Simulation summary

Task: estimate the DFT (r2SCAN) result for the barium lanthanum protactinium oxide Ba2LaPaO6 (space group P2_1/c, No. 14) (300 K).
Answer: upper cut-off frequency enclosing 50% of the integrated spectral thermal conductivity κ(ω) for 100 nm grains 46 cm⁻¹ and upper cut-off frequency enclosing 90% of the integrated spectral thermal conductivity κ(ω) for 100 nm grains 253 cm⁻¹

Q: What does DFT (r2SCAN) give for CdZnGe2P4 (space group I-4, No. 82) (600 K)?
A: The upper cut-off frequency enclosing 50% of the integrated spectral thermal conductivity κ(ω) for 100 nm grains is 61 cm⁻¹ and the upper cut-off frequency enclosing 90% of the integrated spectral thermal conductivity κ(ω) for 100 nm grains is 144 cm⁻¹.

Q: What does DFT (r2SCAN) give for Mg2ZnF6 (space group Pnnm) (at 300 K)?
A: The upper cut-off frequency enclosing 50% of the integrated spectral thermal conductivity κ(ω) for 100 nm grains is 88 cm⁻¹ and the upper cut-off frequency enclosing 90% of the integrated spectral thermal conductivity κ(ω) for 100 nm grains is 251 cm⁻¹.

Task: estimate the r2SCAN+U result for heterosite FePO4 (600 K).
Answer: upper cut-off frequency enclosing 50% of the integrated spectral thermal conductivity κ(ω) for 100 nm grains 87 cm⁻¹ and upper cut-off frequency enclosing 90% of the integrated spectral thermal conductivity κ(ω) for 100 nm grains 242 cm⁻¹